DFT results

Calculations on the bismuth molybdenum oxide Bi<sub>6</sub>MoO<sub>12</sub> (space group R-3) with r²SCAN yield a unit cell volume (hexagonal axes, 57 atoms) of 877.2 Å³.